Calculated properties

1. tetragonal Cl3 Cu1 Li2 (I4/mmm): SCAN calculated E$_g$^dir 2.698 eV
2. SrMg$_2$Sb$_{1.476}$As$_{0.524}$ (P$\bar{3}$m1), random alloy: HSE calculated electronic band gap E$_g$ with SOC included 1.40 eV, calculated minimum direct band gap over the sampled k-points 2.27 eV, calculated band-gap bowing 0.19 eV
3. monoclinic F1 Mo1 O2 (Cm): r2SCAN+U net magnetic moment μ 0.00 μ_B/atom
4. triclinic C$_{16}$H$_{14}$CdN$_6$S$_4$ (P$\bar{1}$), holes: HSE06 + SOC (remark: The holes are so heavy that they may hop rather than move in bands, which the calculation assumes) (PF/τ)_max (300 K) 4.0 ×10¹⁰ W/(m K² s), (PF/τ)_max (600 K) 5.2 ×10¹⁰ W/(m K² s), (PF/τ)_max (900 K) 5.2 ×10¹⁰ W/(m K² s)
5. tetragonal Au5 Ga1 Mg1 (P4/mmm), (100)-oriented surface, outermost layer a half layer of MgAu$_2$, subsurface Au$_3$Ga: r²SCAN surface energy γ 0.93 J/m^2
6. monoclinic Bi2 F4 O1 (C2/c): r2SCAN shifted to the HSE06 gap + SOC static index of refraction (electronic only) 2.00, high-frequency dielectric constant 3.99, refractive index at 589 nm 2.05, long-wavelength refractive-index anisotropy 0.041, refractive-index anisotropy at 589 nm 0.046, Abbe value 29
7. FrRbVS3 (C2/m): r2SCAN+rVV10 energy above hull (E$_{hull}$) 0.0 meV per atom, volumetric mass density 3.97 g/cc, ΔH$_f$ (incl. SOC) -1.395 eV/atom
8. SrMg2Au2Pb2 (R-3m), on the lattice of SrMg2Au2Sn2: HSE near-Fermi-level density of states (DOS, window half-width ≈ 0.2 eV) 0.245 states/eV per atom
9. monoclinic As1 Bi1 Sn1 Sr2 (P2$_1$/m): r2SCAN+rVV10 energy above hull (E$_{hull}$) 54 meV per atom, cohesive energy E$_c$ 3.49 eV/atom, volumetric mass density 5.51 g/cc, ΔH$_f$ (incl. SOC) -0.894 eV/atom
10. 8H-ZnS, $\mathrm{S_{Zn}}$, Wyckoff 2b, x = 1/3, y = 2/3, z = 0.75, at the chemical potential limit most favourable to the defect: r2SCAN with HSE06 band edges E$_{form}$ (E$_F$ at midgap) 2.37 eV
11. PtSe2 on Mo0.25W0.75S2: r2SCAN+rVV10 with HSE06 band edges band offset CBM(top layer) − CBM(bottom layer) -0.227 eV
12. orthorhombic Au3 La4 Pt1 (Pmm2), (011)-oriented surface, outermost layer a half layer of Au, subsurface Au and La and, on the other side, outermost layer a half layer of Au, subsurface La: r²SCAN surface energy γ̄ (mean of top and bottom surfaces) 1.11 J/m^2, half the trace of the mean surface stress tensor (tensile positive) 0.4 N/m
13. cubic Co (Fm$\bar{3}$m), (110)-oriented surface, outermost layer a half layer of Co, subsurface Co: r²SCAN local moment on the cobalt atoms nearest the surface 2.04 Bohr magnetons
14. orthorhombic Fe3 Hf4 Pd1 (Pmmm): r²SCAN net magnetization 0.17 T, spin polarization of the density of states at the Fermi level 20 %
15. trigonal Au9 C12 Nb5 V13 (P3m1): r²SCAN volumetric mass density 10.34 g/cc, formation energy with respect to competing phases 32 meV per atom, cohesive energy E$_c$ 5.99 eV/atom, N(E$_F$) 0.50 per eV per atom
16. SrIn2O4 (Pnma), Mg on In's site, site 4c at 0.07 0.25 0.39: r2SCAN with HSE06 band edges acceptor ionization energy (−/0) 1.07 eV, acceptor level (−/0) below E$_c$ 2.39 eV